Simulation summary

Compound & Symmetry & System & Theory & Remark & Result \\
\hline
SrAu2SiSSe3 & P1 & - & evGW@r²SCAN & - & theoretical band gap 2.35 eV \\
tetragonal MgTa$_2$Ir$_2$ & #127 & - & r2SCAN & - & mean interband ε2 from 800 to 2500 nm 33 \\
TbPdSn & Pnma & - & r2SCAN & - & formation energy -0.99 eV/atom \\
orthorhombic Rb$_2$FeSe$_3$ & #63 & - & HSE06 & - & theoretical band gap 0.00 eV \\
monoclinic RbBaHgBr$_5$ & #15 & - & r²SCAN+rVV10 & - & mean Bader charge (Rb) 0.87 e; mean Bader charge (Ba) 1.56 e; mean Bader charge (Hg) 0.72 e; mean Bader charge (Br) -0.63 e \\
orthorhombic Th$_2$O(PO$_4$)$_2$ & #64 & sulfur substituting for oxygen (S$_{O}$), site 8f at 0 0.05 0.62, in the growth that favours it most & r²SCAN with HSE06 band edges & further charges may be stable & formation energy with Fermi level at valence band top (charge +3) -3.70 eV; formation energy with Fermi level at valence band top (charge +2) -3.03 eV; formation energy with Fermi level at valence band top (charge +1) -0.53 eV; formation energy with Fermi level at valence band top (charge 0) 0.86 eV; formation energy with Fermi level at valence band top (charge -2) 11.30 eV \\
tetragonal LaSc$_4$ & #87 & - & r2SCAN & metallic, and in good metals electrons carry most of the heat & bulk over shear modulus 2.59; longitudinal sound speed 4.18 km/s; transverse sound speed 2.11 km/s; mean sound speed 2.36 km/s; Debye temperature 234 K; minimum lattice thermal conductivity 0.52 W/(m K) \\
hexagonal Rb$_6$ZnS$_4$ & #186 & - & r²SCAN+rVV10 & - & electron density of states mass 0.41 m_e; effective density of conduction states at 300 K 6.6e+18 per cm³; distance to the next conduction band 1.16 eV; hole mass 7.3 m_e; hole density of states mass 9.4 m_e; effective density of valence states at 300 K 7.2e+20 per cm³ \\
WPt5 & P-62m & - & r2SCAN & - & reflectance (450 nm) 61 %; reflectance (550 nm) 63 %; reflectance (633 nm) 62 %; reflectance (650 nm) 62 % \\
tetragonal Sc$_2$Mg$_3$Ru & #123 & - & r2SCAN & - & electrons per atom (filled shells, Sc 3d) 1.9; band centre from the Fermi level (filled shells, Sc 3d) -1.79 eV; electrons per atom (filled shells, Ru 4d) 7.5; band centre from the Fermi level (filled shells, Ru 4d) -2.22 eV \\
orthorhombic Zr$_6$Co$_2$Ag & #71 & - & r2SCAN & - & permittivity at 633 nm (ε1) -2.6; permittivity at 633 nm (ε2) 21 \\
MnAg2AuS4 & I-42m & -0.5% biaxial strain in the (001) plane & MACE-MPA-0 (machine-learned potential) & - & energy relative to the unstrained cell 0.141 meV/atom; mean in-plane stress, positive in tension -0.193 GPa \\